First-principles data

## monoclinic Hf4Pt3Ag (Pm)
r²SCAN results
average volume per atom: 19 A^3/atom

## trigonal Mg2Ga2Te5 (P-3m1)
r2SCAN and r2SCAN+rVV10 results
low-frequency dielectric constant: 14

## hexagonal TiCu3 (P63/mmc)
PET-OMAD-S (machine-learned potential) results
wavenumber of the lowest-lying optical phonon at the Brillouin zone centre (negative if imaginary): 79.16 cm⁻¹

## hexagonal Ta3MoN4 (P-6m2)
HSE results
wavenumber of the lowest-lying optical phonon at the Brillouin zone centre (negative if imaginary): 161.0 cm⁻¹

## orthorhombic Ga4SnSe7 (Pmn21)
r2SCAN+rVV10 results
Bader volume averaged over Ga sites: 14.3 Å3
Bader volume averaged over Sn sites: 31.9 Å3
Bader volume averaged over Se sites: 32.5 Å3

## alpha-quartz germanium dioxide (P3121), vacancy–hydrogen defect pair (V_Ge–H_i)
r²SCAN results
remark: v_Ge–H_i can rearrange into a lower defect
(0/−) acceptor level above the valence band: 2.09 eV

## orthorhombic InNbTeO5(TeO3) (Pca21), at 600 K
r²SCAN results
κ_L,a: 1.3 W/m-K
LTC along the b-axis: 0.76 W/m-K
κ_ph ∥ c: 1.6 W/m-K

## monoclinic YCuF5 (C2/c), at 300 K
r²SCAN results
median speed of the phonons responsible for heat conduction along the easiest heat-flow direction: 3.1 km s⁻¹
median heat-carrier lifetime in the most thermally conductive direction: 1.2 ps

## NbP2NCl12 (C2/c)
HSE results
computed electronic band gap: 3.6 eV

## TbPtGa (Pnma)
r²SCAN results
density of states at the Fermi level with spin-orbit coupling: 0.46 per eV per atom

## tetragonal Na2SrLa2ZrTi2O11 (P4bm)
r²SCAN results
formation energy: -3.3 eV atom⁻¹

## monoclinic InSb2S4Cl (C2/m), missing antimony atom, site 4i at 0.45 0 0.22
r2SCAN+rVV10 with HSE06 band edges results
ZPL position for electron capture by a center of charge +2: 1.65 eV
relaxation energy E_rel (electron capture, initial charge +2): 0.48 eV
peak photon energy emitted if electron capture by the +2 charge state is radiative: 1.17 eV
FWHM at 300 K of the luminescence from electron capture by a centre of charge +2: 0.39 eV

## tetragonal Ni9ZnAs2 (I4/mmm)
r²SCAN results
modulus of the arsenic nuclear quadrupole coupling e²Qq/h: 3.48 MHz
position of the highest-frequency peak in the arsenic NQR spectrum: 1.74 MHz

## monoclinic Sr2CaIn2As4 (C2/m), n-type conduction
HSE06 + spin-orbit coupling results
maximum PF/τ at 300 K: 9.9 ×10¹⁰ W/(m K² s)
maximum PF/τ at 600 K: 25 ×10¹⁰ W/(m K² s)
maximum PF/τ at 900 K: 40 ×10¹⁰ W/(m K² s)

## Si3N4 glass, substitutional carbon on the silicon site
HSE results
remark: this method missed its lab check in oxides; a learned potential made the glass
σ of the vertical level E − E_V over sites, q = -1 → 0: 0.34 eV

## β-potassium ditelluride, hole-type charge carriers
HSE06 + spin-orbit coupling results
S (600 K, doping 1e+18 cm⁻³): 535 uV/K
S (600 K, doping 1e+19 cm⁻³): 339 uV/K
S (600 K, doping 1e+20 cm⁻³): 159 uV/K

## PuBi2 (Cmcm)
r2SCAN+rVV10 results
computed E_g (with SOC): 0.00 eV

## CsCoMnCl6 (C2)
r2SCAN+U+rVV10 results
⟨μ_spin(Co)⟩ including induced moments: 3 μ_B
⟨μ_spin(Mn)⟩ including induced moments: 4 μ_B

## orthorhombic La2Ru3Si5 (Ibam)
r²SCAN results
La-site V_zz: 3.70 ×10²¹ V/m²
lanthanum electric field gradient (EFG) asymmetry parameter: 0.87
modulus of the lanthanum nuclear quadrupole coupling e²Qq/h: 18.5 MHz
position of the highest-frequency peak in the lanthanum NQR spectrum: 3.63 MHz

## hexagonal Ba3LuB9O18 (P63/m)
r²SCAN results
5p orbital population per Ba atom (occupied states): 5.9
occupied Ba 5p band centre relative to the VBM: -10.03 eV
5d orbital population per Lu atom (occupied states): 1.1
occupied Lu 5d band centre relative to the VBM: -2.76 eV
4f orbital population per Lu atom (occupied states): 14
occupied Lu 4f band centre relative to the VBM: -1.05 eV

## hexagonal Th5Pb4 (P63/mcm)
GGA-PBEsol results
DOS near E_F (about ±0.4 eV): 0.900 states/eV per atom

## hexagonal GaTaN2 (P63/mmc)
HSE results
computed lowest direct bandgap: 1.48 eV
volumetric mass density: 11.70 g/cc

## trigonal HgCd3S2Te2 (P3m1)
HSE12s results
average volume per atom: 30 A^3/atom

## monoclinic Pr(SO4)Cl (P21/c)
r²SCAN results
S-site V_zz: -1.57 ×10²¹ V/m²
sulfur electric field gradient (EFG) asymmetry parameter: 0.91
modulus of the sulfur nuclear quadrupole coupling e²Qq/h: 2.64 MHz
position of the highest-frequency peak in the sulfur NQR spectrum: 1.49 MHz
Cl-site V_zz: -3.94 ×10²¹ V/m²
chlorine electric field gradient (EFG) asymmetry parameter: 0.55